First-principles data

## Y₄Sb₃Bi in Cmmm
r2SCAN meta-GGA results
conventional cell volume (16 atoms): 485.6 Å³
volume per atom: 30.35 Å³

## La2Ni7Ga12 in P-6
r2SCAN meta-GGA results
unit cell volume: 321.1 Å³
number of atoms in the cell: 21
volume per atom: 15.29 Å³

## BaMg₅Ni₂ in Immm
MACE-MPA-0 (machine-learned potential) results
volume of the unit cell (Z = 2): 369.0 Å³

## Ca2MnZnO2SeS in P3m1
HSE06 hybrid DFT results
volume of the conventional unit cell (16 atoms): 298.5 Å³